* KBi₂CuS₄ (Cmc2₁, #36), substitutional tin impurity at the bismuth site (SnBi), site 4a at 0 0.35 0.21, in the growth that favours it most: r²SCAN with HSE06 band edges (remark: further charges may be stable) formation energy (charge +1, Fermi level at VBM) 0.14 eV, formation energy (charge -1, Fermi level at VBM) 1.65 eV
* PbUO₂(SeO₃)₂ (Pmc2₁, #26), substitutional thallium impurity at the lead site (TlPb), site 2b at 0.5 0.44 0.2, in the growth that favours it most: r²SCAN with HSE06 band edges (remark: further charges may be stable) formation energy (charge +1, Fermi level at VBM) -0.67 eV, formation energy (charge 0, Fermi level at VBM) 0.79 eV, formation energy (charge -1, Fermi level at VBM) 2.11 eV
* Ba₂Ca(BO₃)₂ (C2/m, #12), calcium antisite on the barium site (CaBa), in the growth that favours it most: r²SCAN with HSE06 band edges formation energy (charge +1, Fermi level at VBM) -0.28 eV, formation energy (charge 0, Fermi level at VBM) 0.67 eV, formation energy (charge -1, Fermi level at VBM) 6.44 eV, formation energy (charge -2, Fermi level at VBM) 11.43 eV
* 2H-WSe₂ (P6₃/mmc, #194), tungsten self-interstitial (Wᵢ), in the growth that favours it most: r²SCAN+rVV10 with HSE06 band edges formation energy (charge +4, Fermi level at VBM) 5.74 eV, formation energy (charge +3, Fermi level at VBM) 4.79 eV, formation energy (charge +1, Fermi level at VBM) 5.77 eV, formation energy (charge -1, Fermi level at VBM) 7.50 eV, formation energy (charge -2, Fermi level at VBM) 8.76 eV
* BiCuOSe (P4/nmm), O on Se's site, in the growth that favours it most: r²SCAN with HSE06 band edges formation energy (charge 0, Fermi level at VBM) 0.99 eV, formation energy (charge -1, Fermi level at VBM) 2.41 eV, formation energy (charge -2, Fermi level at VBM) 3.39 eV
* Cu₂CdSiTe₂S₂ (Fmm2, #42), missing sulfur atom (VS), in the growth that favours it most: r²SCAN with HSE06 band edges (remark: further charges may be stable) formation energy (charge 0, Fermi level at VBM) 1.57 eV
* Sr₂GaTaO₆ (I4/m, #87), missing strontium atom (VSr), in the growth that favours it most: r²SCAN with HSE06 band edges (remark: further charges may be stable) formation energy (charge +2, Fermi level at VBM) 3.36 eV, formation energy (charge 0, Fermi level at VBM) 4.43 eV, formation energy (charge -1, Fermi level at VBM) 4.72 eV, formation energy (charge -2, Fermi level at VBM) 5.52 eV
* BaZnPF (P4/nmm, #129), substitutional oxygen impurity at the fluorine site (OF), in the growth that favours it most: r²SCAN with HSE06 band edges formation energy (charge 0, Fermi level at VBM) 1.85 eV, formation energy (charge -1, Fermi level at VBM) 1.90 eV
* Cs₃Al₂Sb₃ (P2₁/m, #11), antimony self-interstitial (Sbᵢ), in the growth that favours it most: r²SCAN+rVV10 with HSE06 band edges formation energy (charge +3, Fermi level at VBM) 1.57 eV, formation energy (charge +2, Fermi level at VBM) 1.38 eV, formation energy (charge +1, Fermi level at VBM) 1.11 eV, formation energy (charge 0, Fermi level at VBM) 1.75 eV, formation energy (charge -1, Fermi level at VBM) 2.57 eV, formation energy (charge -2, Fermi level at VBM) 4.18 eV
* Cu₂ScInO₄ (P3̄m1, #164), copper antisite on the scandium site (CuSc), in the growth that favours it most: r²SCAN with HSE06 band edges formation energy (charge -1, Fermi level at VBM) 2.07 eV, formation energy (charge -2, Fermi level at VBM) 4.41 eV
* ordered BeSiAs₁.₅P₀.₅ (C2, #5), missing phosphorus atom (VP), in the growth that favours it most: r²SCAN with HSE06 band edges formation energy (charge +1, Fermi level at VBM) 1.69 eV, formation energy (charge 0, Fermi level at VBM) 2.63 eV, formation energy (charge -1, Fermi level at VBM) 4.13 eV
* Ag₃PSe₄ (Pmn2₁, #31), substitutional nitrogen impurity at the selenium site (NSe), site 2a at 0 0.81 0.07, in the growth that favours it most: r²SCAN with HSE06 band edges (remark: further charges may be stable) formation energy (charge -1, Fermi level at VBM) 3.06 eV
* SrSc₂S₄ (Pnma, #62), substitutional nitrogen impurity at the sulfur site (NS), site 4c at 0.09 0.25 0.57, in the growth that favours it most: r²SCAN with HSE06 band edges (remark: further charges may be stable) formation energy (charge +2, Fermi level at VBM) 1.72 eV, formation energy (charge +1, Fermi level at VBM) 2.12 eV, formation energy (charge -1, Fermi level at VBM) 2.84 eV
* SrGaAlS₄ (P4/nbm, #125), substitutional lithium impurity at the strontium site (LiSr), in the growth that favours it most: r²SCAN with HSE06 band edges (remark: further charges may be stable) formation energy (charge +1, Fermi level at VBM) 1.17 eV, formation energy (charge 0, Fermi level at VBM) 1.73 eV, formation energy (charge -1, Fermi level at VBM) 2.48 eV
* ordered Mg₀.₂₅Zn₀.₇₅O (Cm, #8), substitutional aluminum impurity at the magnesium site (AlMg), in the growth that favours it most: r²SCAN with HSE06 band edges formation energy (charge +1, Fermi level at VBM) -2.61 eV, formation energy (charge 0, Fermi level at VBM) 0.41 eV
* CsCdBr₃ (P6₃/mmc, #194), missing cadmium atom (VCd), in the growth that favours it most: r²SCAN+rVV10 with HSE06 band edges (remark: further charges may be stable) formation energy (charge +2, Fermi level at VBM) 2.13 eV, formation energy (charge 0, Fermi level at VBM) 3.06 eV, formation energy (charge -1, Fermi level at VBM) 3.46 eV, formation energy (charge -2, Fermi level at VBM) 5.33 eV